DFT results

hexagonal Li3P (P63/mmc) (element: Li) was studied in r2SCAN, where its mean screening shift of the Li 1s core level equals 1.21 eV.